At the HSE06 level, W substituting for Zr in ZrIr2Pd (P4/mmm) (1 in 8) shows a substitution energy E$_{sub}$ of 2.34 eV.
At the AM05 level, a Zn atom occupying a Co lattice site (Zn$_\text{Co}$) in NbCoB$_{2}$ (Pnma) (1 in 8) (remark: doubtful: it includes the strain energy of another functional's geometry) shows a substitution energy E$_{sub}$ of 1.57 eV.
At the PET-MAD-S 1.6 (machine-learned potential) level, a Ru atom occupying an Ir lattice site (Ru$_\text{Ir}$) in TaIrSi (F$\bar{4}$3m) (1 in 16) shows a substitution energy E$_{sub}$ of 0.73 eV.
At the r2SCAN+rVV10 level, Se substituting for Te (next to 3 Mo) in WMoTe4 (P-6m2) (1 in 16) shows a substitution energy E$_{sub}$ of -0.58 eV.
At the PET-MAD-S 1.6 (machine-learned potential) level, Br substituting for B in AlB2-type ZrB2 (P6/mmm) (1 in 16) shows a substitution energy E$_{sub}$ of 7.44 eV.
At the PBEsol level, a Cd atom occupying a Bi lattice site (Cd$_\text{Bi}$) in Ca$_{5}$Bi$_{3}$ (P6$_{3}$/mcm) (1 in 12) shows a substitution energy E$_{sub}$ of 1.86 eV.
At the r2SCAN level, a Ge atom occupying a C lattice site (Ge$_\text{C}$) (site 1 of 2) in Na$_{2}$Ca$_{2}$C$_{3}$O$_{9}$ (Amm2) (1 in 6) shows a substitution energy E$_{sub}$ of 1.66 eV.
According to r2SCAN, a Pb atom occupying an As lattice site (Pb$_\text{As}$) in BaRh$_{2}$GaAs (I4mm) (1 in 5) has a substitution energy E$_{sub}$ of 1.65 eV.
At the MACE-MPA-0 (machine-learned potential) level, a Pt atom occupying a B lattice site (Pt$_\text{B}$) in Mg$_{3}$BN$_{3}$ (magnesium boron nitride) (P6$_{3}$/mmc) (1 in 6) shows a substitution energy E$_{sub}$ of 3.57 eV.
At the MACE-MPA-0 (machine-learned potential) level, a Zr atom occupying a Sc lattice site (Zr$_\text{Sc}$) in Cs$_{2}$ScCl$_{5}$ (P4/mmm) (1 in 4) shows a substitution energy E$_{sub}$ of 1.62 eV.
At the r2SCAN level, a Sc atom occupying an In lattice site (Sc$_\text{In}$) in wolframite indium tantalate (1 in 4) shows a substitution energy E$_{sub}$ of -5.06 eV.
At the SevenNet-0 (machine-learned potential) level, a Zn atom occupying a Ga lattice site (Zn$_\text{Ga}$) in Mg$_{2}$Rh$_{5}$GaB$_{2}$ (P4/mbm) (1 in 4) shows a substitution energy E$_{sub}$ of 0.74 eV.